{"formula": "rhombohedral Al2Mg3O6", "sg": "No. 160", "xc": "MACE-MPA-0 (machine-learned potential)", "unit cell volume (hexagonal axes, Z = 3) [Å³]": 361.4, "volume per atom [Å³]": 10.95}
{"formula": "orthorhombic Sn2SiGe3", "sg": "No. 44", "xc": "GFN1-xTB (tight binding)", "unit cell volume (12 atoms) [Å³]": 318.5}
{"formula": "hcp Hf", "sg": "No. 194", "xc": "r2SCAN meta-GGA", "unit cell volume (2 atoms) [Å³]": 44.42}
{"formula": "V2Ta Laves phase", "sg": "No. 227", "xc": "PET-OMAD-S (machine-learned potential)", "unit cell volume (24 atoms) [Å³]": 350.1}
{"formula": "tetragonal Ru2NbTi", "sg": "No. 123", "xc": "GGA-PBEsol", "unit cell volume [Å³]": 58.98, "number of atoms in the cell": 4}
{"formula": "hexagonal PtPd5", "sg": "No. 189", "xc": "GGA-PBEsol", "unit cell volume [Å³]": 88.07, "number of atoms in the cell": 6, "volume per atom [Å³]": 14.68}
{"formula": "monoclinic TaLaO4", "sg": "No. 14", "xc": "SevenNet-l3i5 (machine-learned potential)", "unit cell volume [Å³]": 173.9, "number of formula units Z": 2}
{"formula": "orthorhombic SnInNb", "sg": "No. 63", "xc": "PET-OMAD-S (machine-learned potential)", "unit cell volume [Å³]": 243.4, "number of atoms in the cell": 12}
{"formula": "hexagonal CuYSi", "sg": "No. 194", "xc": "r2SCAN meta-GGA", "unit cell volume [Å³]": 111.7, "number of atoms in the cell": 6, "volume per atom [Å³]": 18.61}
{"formula": "hexagonal Sn2Al4La3", "sg": "No. 189", "xc": "r2SCAN meta-GGA", "unit cell volume [Å³]": 228.9, "number of atoms in the cell": 9}
{"formula": "rhombohedral AlSc2In2N5", "sg": "No. 160", "xc": "GGA-PBEsol", "unit cell volume (hexagonal axes) [Å³]": 334.3, "number of formula units Z": 3, "volume per atom [Å³]": 11.14}
{"formula": "RbEuSb", "sg": "P4/nmm", "xc": "r2SCAN+rVV10", "unit cell volume (6 atoms) [Å³]": 257.1, "volume per atom [Å³]": 42.85}
{"formula": "monoclinic In3AlP4", "sg": "No. 8", "xc": "r2SCAN meta-GGA", "unit cell volume [Å³]": 388.8, "number of formula units Z": 2, "volume per atom [Å³]": 24.30}
{"formula": "Fe3Co4Mn3", "sg": "P3m1", "xc": "r2SCAN meta-GGA", "unit cell volume (10 atoms) [Å³]": 123.8}
{"formula": "cubic NiRbF3", "sg": "No. 221", "xc": "r2SCAN+U", "unit cell volume (5 atoms) [Å³]": 67.85}
{"formula": "Hf3ZrSe8", "sg": "P-42m", "xc": "AM05", "unit cell volume [Å³]": 276.0, "number of formula units Z": 1}
{"formula": "orthorhombic PtScP", "sg": "No. 62", "xc": "HSE06 hybrid DFT", "unit cell volume [Å³]": 188.2, "number of atoms in the cell": 12}
{"formula": "monoclinic CaP5", "sg": "No. 11", "xc": "r2SCAN meta-GGA", "unit cell volume [Å³]": 253.6, "number of formula units Z": 2}
{"formula": "MgZrIr2", "sg": "Fm-3m", "xc": "r2SCAN meta-GGA", "unit cell volume [Å³]": 260.2, "number of formula units Z": 4, "volume per atom [Å³]": 16.26}
{"formula": "Cu", "sg": "Fm-3m", "xc": "DFT-LDA", "unit cell volume [Å³]": 43.46, "number of atoms in the cell": 4}
{"formula": "tetragonal CdO", "sg": "No. 131", "xc": "GGA-PBE", "unit cell volume [Å³]": 66.61, "number of atoms in the cell": 4}
{"formula": "monoclinic Zn3NCl2I", "sg": "No. 6", "xc": "r2SCAN+rVV10", "unit cell volume (7 atoms) [Å³]": 148.9, "volume per atom [Å³]": 21.27}
{"formula": "L12 Rh3Hf", "xc": "r2SCAN meta-GGA", "unit cell volume (4 atoms) [Å³]": 60.02}
{"formula": "orthorhombic Al6Rh5Fe", "sg": "No. 71", "xc": "r2SCAN meta-GGA", "unit cell volume [Å³]": 309.8, "number of formula units Z": 2}